DFT results

At the r²SCAN level, orthorhombic scandium osmium boride (ScOsB2) (space group Pnma, #62) shows a mass density of 9.47 g/cc, a cohesive energy of the solid of 6.87 eV atom⁻¹ and an electronic DOS g(E_F) of 0.31 per eV per atom. According to r2SCAN+D3(BJ), a 2D slab of orthorhombic MoSe2Te2W (space group Pmn2_1, #31) (number of layers: 3) has a cleavage energy of 0.47 J/m². At the r2SCAN+rVV10 level, tetragonal cesium copper manganese fluoride (Cs2CuMnF6) (space group I4/mmm, #139) shows a mass density of 5.23 g/cc, a signed distance to the hull of all other phases (positive above) of 32 meV/atom and a cohesive energy of the solid of 4.17 eV atom⁻¹. According to r²SCAN, monoclinic Mo4Se6Te4W (space group Cm, #8) has a static k value of 13.4. At the r2SCAN+rVV10 level, rhombohedral cesium yttrium selenide (Cs2YSe6) (space group R-3, #148) shows a net magnetization of 0.11 μB/atom. At the AM05 level, hexagonal scandium gold oxide (ScAuO2) (space group P6_3/mmc, #194) shows an electron band mass of 0.61 m_e. Experimentally, NaBF4 (Cmcm) has a formation enthalpy of -1774 kJ/mol (single crystal, 298 K). According to r2SCAN+rVV10, NaBF4 (space group I41/amd) has a formation energy of -3.20 eV atom⁻¹. According to r²SCAN, monoclinic F2FeO3Th (space group C2/c, #15) has a formation energy of -2.97 eV atom⁻¹.